Simulation summary

Compound & Space group & Functional & ρ [g cm⁻³] & Decomposition energy ΔE$_{d}$ (compound minus competing phases) [meV atom⁻¹] & Cohesive energy E$_{c}$ [eV/atom] \\
\hline
NaYMgWO$_{6}$ & P2$_{1}$ & r²SCAN & 6.05 & -14 & 6.11 \\